DFT results

Crystal  Space group  Case  observed  Method  Remark  Result
Nb3LiO8  C2/c  n-type conduction  -  r²SCAN with spin–orbit coupling  -  Seebeck coefficient at 300 K (doping 1e+18 per cm³) -620 μV/K; Seebeck coefficient at 300 K (doping 1e+19 per cm³) -422 μV/K; Seebeck coefficient at 300 K (doping 1e+20 per cm³) -230 μV/K; Seebeck coefficient at 300 K (doping 1e+21 per cm³) -71 μV/K
ScAl(BO3)2  R-3  -  -  r2SCAN  -  elastic constant (C15) -24.8 GPa
CuBiRb2Br6  Fm-3m  -  -  r²SCAN+rVV10  -  band centre from the valence band top (filled shells, Cu 3d) -1.33 eV; electrons per atom (filled shells, Br 4p) 5.5; band centre from the valence band top (filled shells, Br 4p) -3.19 eV
anti-CdCl2-type Cs2O  R-3m  -  band gap = 2.0 eV (n-type)  GW (G0W0 from r²SCAN)  -  calculated band gap 2.45 eV
Al6In2P5As3  P3m1  -  -  M06-SX  -  calculated smallest direct gap 1.899 eV
MoLaO5  P2_1/c  -  -  r2SCAN  -  elastic constant (C46) 5.5 GPa
TaAg3Te2Se2  Cmm2  -  -  r²SCAN+rVV10 and r²SCAN  -  largest shear thickness coupling k2 2.0 %; largest clamped film e31f 0.13 C/m²; largest harvesting figure 0.31 GPa
CeAgGe  P63mc  -  -  r2SCAN  -  electrons per atom (filled shells, Ge 4s) 1.4; band centre from the valence band top (filled shells, Ge 4s) -8.55 eV; electrons per atom (filled shells, Ge 4p) 3.2; band centre from the valence band top (filled shells, Ge 4p) -2.14 eV
Ga2GeTe  I-42d  +1% biaxial strain in the (001) plane  -  optPBE-vdW  -  volume 28.4 Å³ per atom
V4SiSe8  F-43m  -  -  r2SCAN  metallic, and in good metals electrons carry most of the heat  bulk over shear modulus 1.45; longitudinal sound speed 4.52 km/s; transverse sound speed 2.71 km/s; mean sound speed 3.00 km/s; Debye temperature 325 K; minimum lattice thermal conductivity 0.73 W/(m K)
KCsH2I4  I422  at 1.5 GPa  -  CHGNet 0.3.0 (machine-learned potential)  -  lowest optical phonon at the zone centre (negative if imaginary) -833.0 cm⁻¹
GaCdSbTe  R3m  -  -  r²SCAN+rVV10  -  bulk over shear modulus 2.12; longitudinal sound speed 3.70 km/s; transverse sound speed 1.99 km/s; mean sound speed 2.22 km/s; Debye temperature 210 K; minimum lattice thermal conductivity 0.43 W/(m K)
NbBiBa2O6  Cmc2_1  -  -  LAK  -  formation energy -2.70 eV per atom
ordered MgTe0.5Se0.5  P3m1  Se-site vacancy  -  r²SCAN+rVV10 with HSE06 band edges  -  emission width at 300 K (electron capture at charge +1) 0.51 eV
CdPt3  Cmmm  on the lattice of Pt3In  -  HSEsol+SOC  -  calculated band gap 0.00 eV
Pt8IrCo3  C2/m  -  -  PBEsol  -  formation energy -0.02 eV per atom
Ni2TaSi3  P-4m2  -  -  SevenNet-l3i5 (machine-learned potential)  -  shear modulus (Hill average) 42.79 GPa; Young's modulus (Hill average) 119.2 GPa; elastic constant C11 247.8 GPa; elastic constant C12 166.8 GPa; elastic constant C13 150.0 GPa; elastic constant C33 233.4 GPa
cubic InSb(110)/cubic La2Zr2O7(110) interface  -  -  -  r²SCAN+rVV10  -  work of separation 0.40 J/m²; shortest distance across 2.14 Å; interface dipole 1.15 eV
Mn2LiF6  C2  -  -  r²SCAN+U  -  volume 12.0 Å³ per atom
ordered Mg0.5Hg0.5Se  P-4m2  substitutional Al impurity at the Mg site  -  r²SCAN+rVV10 with HSE06 band edges  -  transition level above valence band (+1/0) 1.50 eV; transition level below conduction band (+1/0) 0.01 eV
cuprite Cu2O  -  migration of the H interstitial, q = -1  -  r2SCAN  The lowest form's or the saddle's largest moves, in the smaller cell and then in HSE06, add up to over 0.8 Å, so HSE06's value is less sure; this method missed its lab check  migration barrier (in all three dimensions) 0.22 eV
rock salt NaF  -  neutral F-site vacancy, q = 0, unpaired electrons: 1  -  RPA+ on HSE06's orbitals  not checked against measurements  formation energy (against half a free F2 molecule) 7.09 eV
WRuB4  P-6m2  -  -  r2SCAN  -  interband ε2 (0.5 eV) 13; interband ε2 (0.75 eV) 44; interband ε2 (1 eV) 38; interband ε2 (1.25 eV) 15; interband ε2 (1.5 eV) 12; interband ε2 (2 eV) 13
C8H14O4  P1  at 1.5 GPa  -  HSE06+BSE  -  binding energy of the lowest direct exciton 3.862 eV; energy of the lowest bright exciton 5.931 eV; refractive index at 589 nm with excitons 1.692